formula & symmetry & method & remark & result & experiment \\
\hline
2H-SiC & - & GW (G₀W₀@PBE) & - & calculated band gap 3.13 eV & band gap = 3.3 eV (2H) \\
Mg$_{2}$RhH$_{6}$ & Fm$\bar{3}$m & PBE & - & density 3.62 g/cm³; energy above competing phases 65 meV/atom; cohesive energy 2.70 eV/atom; states at Fermi level 0.24 per eV per atom & - \\
La$_{2}$PtAu & Amm2 & r2SCAN & - & formation energy -1.08 eV/atom & - \\
Sc2C & P-3m1 & PET-OMAD-S (machine-learned potential) & without LO-TO splitting & highest zone-center phonon 481 cm-1 & - \\
Mg$_{2}$ZnP$_{2}$ & P3m1 & HSE06 & - & calculated band gap 1.60 eV & - \\
CsLiMoO$_{4}$ & P3 & r²SCAN+U & - & magnetic moment 0.00 μB/atom & - \\
calcite-type GaBO$_{3}$ & R$\bar{3}$c & PBEsol & - & lowest optical phonon at the zone centre (negative if imaginary) 214.7 cm⁻¹; mean lattice thermal conductivity at 300 K 16.26 W/(m K); lattice thermal conductivity across the c axis at 300 K 15.99 W/(m K); lattice thermal conductivity along the c axis at 300 K 16.80 W/(m K); mean lattice thermal conductivity at 300 K with a single isotope of each element 16.52 W/(m K) & - \\
Cu2RhPt & P4mm & PBEsol & - & calculated band gap 0.00 eV & - \\
NaNbF$_{6}$ & R$\bar{3}$ & r2SCAN & - & calculated band gap 6.26 eV & - \\
AgNbO$_{3}$ & Im$\bar{3}$ & r2SCAN & - & density 6.82 g/cm³; energy above competing phases 24 meV/atom; cohesive energy 5.64 eV/atom & AgNbO3 (phase not stated): density = 6.8 g/cm³ (theoretical (X-ray) density) \\
Rb$_{2}$CdSnO$_{4}$ & I$\bar{4}$ & r2SCAN & - & magnetic moment 0.00 μB/atom & - \\
ZnAl2SiSb4 & I-42m & HSE06+D3 & - & magnetic moment 0.00 μB/atom & - \\
BiZn$_{2}$O$_{2}$(PO$_{4}$) & Pnma & DD-r²SCANH with spin-orbit coupling & - & calculated band gap 5.39 eV & - \\
ordered NbS$_{2}$I$_{0.5}$Br$_{1.5}$ & Cm & r²SCAN+rVV10 & - & calculated band gap 0.97 eV & - \\
BaZnB$_{2}$O$_{5}$ & C2 & r2SCAN & - & formation energy -2.61 eV/atom & - \\
sulvanite Cu3NbS4 & P-43m & r2SCAN & - & Poisson's ratio (Hill average) 0.240; longitudinal speed of sound in a polycrystal 4.382 km/s; transverse speed of sound in a polycrystal 2.562 km/s; elastic Debye temperature 308.3 K & - \\